DFT results

We ran r2SCAN meta-GGA on Sc3CoGaAl2SnGe in Ima2 and found that its volume of the conventional unit cell (Z = 4) is 640.9 Å³ and its volume per atom is 17.80 Å³.

We ran MACE-MPA-0 (machine-learned potential) on Ba2ZrTiO6 in Amm2 and found that its volume of the conventional unit cell is 292.2 Å³, its number of formula units Z is 2 and its volume per atom is 14.61 Å³.

When Na3RhF6 in P21/c is calculated with r2SCAN meta-GGA, the volume of the conventional unit cell (20 atoms) is 249.8 Å³.

We ran SevenNet-l3i5 (machine-learned potential) on Mg2ZnO3 in Immm and found that its volume of the conventional unit cell is 118.1 Å³ and its number of atoms in the cell is 12.

We ran r2SCAN meta-GGA on Ba3MoN3 in R-3 and found that its volume of the conventional unit cell (hexagonal axes, Z = 6) is 966.4 Å³ and its volume per atom is 23.01 Å³.

When SiGeS4 in C2 is calculated with r2SCAN meta-GGA, the volume of the conventional unit cell (48 atoms) is 1113 Å³ and the volume per atom is 23.19 Å³.

We ran r2SCAN+rVV10 on PbHgSnTe3 in R3m and found that its volume of the conventional unit cell (hexagonal axes) is 612.5 Å³, its number of formula units Z is 3 and its volume per atom is 34.03 Å³.

When MgCd3Br8 in R-3m is calculated with r2SCAN+rVV10, the volume of the conventional unit cell (hexagonal axes) is 1019 Å³ and the number of formula units Z is 3.

We ran r2SCAN+rVV10 on CrHfO5 in C2 and found that its volume of the conventional unit cell is 356.7 Å³ and its number of atoms in the cell is 28.

We ran DFT (PBEsol) on FeRu5B12 in P-62m and found that its volume of the conventional unit cell is 153.9 Å³ and its number of atoms in the cell is 18.

When Fe2Mn in P-3m1 is calculated with DFT (PBEsol), the volume of the conventional unit cell is 32.03 Å³ and the number of atoms in the cell is 3.

When Mg3InSn4 in Pmmm is calculated with PET-MAD-S 1.6 (machine-learned potential), the volume of the conventional unit cell is 191.8 Å³ and the number of atoms in the cell is 8.

We ran PET-OMat-S (machine-learned potential) on Tl2VCl3F3 in Fmm2 and found that its volume of the conventional unit cell is 889.4 Å³ and its number of atoms in the cell is 36.

We ran r2SCAN meta-GGA on Ti4Ga2GeC in P-3m1 and found that its volume of the conventional unit cell is 120.7 Å³ and its number of formula units Z is 1.

When Pt2CuIn in P4/mmm is calculated with r2SCAN meta-GGA, the volume of the conventional unit cell (Z = 1) is 61.64 Å³ and the volume per atom is 15.41 Å³.

We ran DFT (PBEsol) on Cd6InSb in I4/mmm and found that its volume of the conventional unit cell (Z = 2) is 369.1 Å³.